First-principles data

crystal  space group  method  result
triclinic Li3FeHP2O8  P-1  HSE06  calculated band gap 4.33 eV
tetragonal TiHfSb  I4/mmm  PET-MAD-S 1.6 (machine-learned potential)  bulk modulus 95 GPa